First-principles data

Compound	Space group	System	Method	Result
Co-Au-Sn compound Co3Au3Sn2	Pm	+1% uniaxial strain along [010]	PBEsol+DMFT	γ 42.296 mJ/(mol K²)
Y-Zr-Ni compound YZr2Ni9	P4/mmm	-	r2SCAN	E_hull 75 meV atom⁻¹; cohesive energy 5.12 eV/atom; total DOS at the Fermi energy 0.25 per eV per atom; bare linear specific-heat coefficient γb 7.1 mJ/(mol K²); density 8.40 g/cm³